Simulation summary

When Ti2Rh2Cu2InAl (space group P-4m2) is calculated with DFT (r2SCAN), the first-neighbor distance r(Rh–Al) is 2.59 angstrom, the first-neighbor distance r(Ti–Rh) is 2.59 angstrom, the first-neighbor distance r(Ti–Cu) is 2.60 angstrom and the first-neighbor distance r(Cu–In) is 2.73 angstrom. When NbIr₃Ba₄O₁₂ (space group R3̄m) (at a temperature of 600 K) is calculated with DFT (r2SCAN), the κ_L ∥ a (within one 100 nm grain) is 1.9 W/(m·K), the lattice contribution to the thermal conductivity along b within one grain of size 100 nm is 1.9 W/(m·K) and the lattice thermal conductivity along the c axis within a single 100 nm grain is 2.6 W/(m·K). When Sn₃Ca₂ (space group Cmce) is calculated with DFT (r2SCAN), the DOS(E_F) (with SOC) is 0.43 per eV per atom. We ran DFT-PBEsol on Zn₅CdS₅Se (space group P3m1) and found that its static dielectric constant κ is 9.